HfCoCuAl [P3̄m1] by r2SCAN meta-GGA => electrons per atom (filled shells, Al 3p) 2.6, band centre from the Fermi level (filled shells, Al 3p) -3.12 eV